DFT results

| Compound | Space group | System | Method | Result | observed |
|---|---|---|---|---|---|
| B2 potassium iodide | - | - | r2SCAN+rVV10 | band gap pressure coefficient 188 meV/GPa; computed ∂Eg/∂(ln V) -3.11 eV; computed change in the smallest direct energy gap per unit volumetric strain 1.06 eV; hydrostatic bulk modulus 16.5 GPa | bulk modulus = 10.1 GPa (CsCl structure, high-pressure phase, equation-of-state fit extrapolated to zero pressure, high-pressure X-ray diffraction); KI (NaCl structure, Fm-3m): pressure slope of the gap = 171 meV/GPa (from exciton energy shift) |
| YbCo2Al8 | Pbam | - | r2SCAN meta-GGA | ytterbium 5d density of states at the Fermi energy per eV per ytterbium atom 0.20; ytterbium 4f density of states at the Fermi energy per eV per ytterbium atom 0.59; cobalt 3d density of states at the Fermi energy per eV per cobalt atom 0.34; aluminum 3p density of states at the Fermi energy per eV per aluminum atom 0.13 | - |
| LiGdRhSb | F-43m | 155Gd Mössbauer spectrum | r2SCAN meta-GGA | Gd isomer shift relative to the SmPd3 source 0.35 mm/s; Gd quadrupole coupling constant -0.02 mm/s; zz component of the Gd electric-field-gradient tensor in its principal axis system -0.04 ×10²¹ V/m²; quadrupole asymmetry parameter for gadolinium 0.00 | - |
| Ca2SBr2 | Pnma | - | HSE06 hybrid DFT | computed VBM–CBM gap 3.65 eV | - |
| Ga2SeS | P-3m1 | - | r2SCAN+rVV10 | Ga RMS displacement per axis at 0 K 0.045 Å; Se RMS displacement per axis at 0 K 0.044 Å; S RMS displacement per axis at 0 K 0.052 Å | - |
| K3Ba2PaSe6 | C2/m | - | r2SCAN+rVV10 | formation energy relative to the convex hull 0.0 meV/atom; E_coh per atom 4.41 eV per atom; volumetric mass density 4.55 g/cc; ΔEf with SOC -1.891 eV per atom | - |
| Ta3Re4Al | I4/mmm | (102) facet | r2SCAN meta-GGA | γ_surf 3.41 J/m2 | - |
| TiNb3O6(11-20) (R-3) deposited on BiO2(001) (C2/c) | - | - | r2SCAN+rVV10 | work per unit area to separate the interface into two free surfaces 2.47 J/m2; shortest distance across the interface 1.68 Å; potential step due to the interface dipole -0.10 eV | - |